orthorhombic intermetallic HfTiPt3Ni3 in Fmmm was studied in BEEF-vdW (remark: doubtful: it includes the strain energy of another functional's geometry), where its energy of mixing ΔE_mix (reference states: Ti2Pt3Ni3 and Hf2Pt3Ni3, both in space group Pmmm) equals 9.318 meV atom⁻¹.